compound; symmetry; theory; cutoff MFP giving half of the total lattice thermal conductivity at 300 K by the BTE with the r2SCAN meta-GGA [nm]; τ_4ph⁻¹/τ_tot⁻¹ for heat-carrying modes (r2SCAN-BTE, T = 300 K) [%]
AlGd₃O₆; No. 36; r2SCAN; 59.8; 7.0